Calculated properties

NbRu₅RhAl₅ [I4̄m2, No. 119] | r2SCAN | cell volume V 328.2 Å³ | number of formula units Z 2 | volume per atom 13.68 Å³